{"formula": "Ga₂S₆SiZn", "sg": "#9", "xc": "r2SCAN+rVV10", "magnetic moment per atom [μB per atom]": 0.00}
{"formula": "alpha-cuprous aluminum tetrachloride", "case": "Al_Cu defect", "xc": "r2SCAN with HSE06 band edges", "remark": "further charges may be stable", "(2+/1+) defect level above the top of the valence band [eV]": 1.69, "(2+/1+) defect level below the bottom of the conduction band [eV]": 2.80, "(1+/0) defect level above the top of the valence band [eV]": 1.72, "(1+/0) defect level below the bottom of the conduction band [eV]": 2.78}
{"formula": "Ge₅TiU₃", "sg": "#193", "xc": "DFT (r2SCAN)", "principal component of the electric field gradient at the titanium site [×10²¹ V/m²]": -2.25, "electric field gradient asymmetry η at the titanium nucleus": 0.02, "unsigned quadrupole coupling constant (QCC) of Ti [MHz]": 13.5, "Ti NQR frequency ν_NQR (highest line) [MHz]": 2.89}
{"formula": "Nb₄Pd₄Pt₃", "sg": "#12", "xc": "DFT (r2SCAN)", "Fermi-level DOS including spin-orbit effects [per eV per atom]": 0.56}
{"formula": "Ba₂CuS₃", "sg": "#71", "xc": "HSE12", "volume [A^3/atom]": 26.8}
{"formula": "Al₃InP₂Sb₂", "sg": "#5", "case": "at the lattice parameters of InGa₃P₂Sb₂", "xc": "DFT (r2SCAN)", "computed Eg [eV]": 1.44}
{"formula": "ullmannite (nickel antimony sulfide)", "xc": "DFT (r2SCAN)", "D_calc [g/cm³]": 6.76, "formation energy with respect to competing phases [meV atom⁻¹]": -12, "atomisation energy per atom [eV/atom]": 3.73, "N(EF) [per eV per atom]": 0.40, "experimental value": "density = 6.65 g/cm³ (ullmannite)"}
{"formula": "dithorium oxide phosphate", "sg": "#64", "case": "C_O defect, 16g site at (0.17, 0.18, 0.42)", "xc": "hybrid DFT (HSE06)", "remark": "further charges may be stable", "(0/1-) defect level above the top of the valence band [eV]": 3.58, "(0/1-) defect level below the bottom of the conduction band [eV]": 3.38, "(1-/2-) defect level above the top of the valence band [eV]": 4.60, "(1-/2-) defect level below the bottom of the conduction band [eV]": 2.36}